LaCo2As2 (space group I4/mmm) | SevenNet-l3i5 (machine-learned potential) | volume of the unit cell (10 atoms) 174.1 Å³
orthorhombic Ti₃HfN₄ (space group Cmmm) | r2SCAN | volume of the unit cell 161.1 Å³ | number of formula units Z 2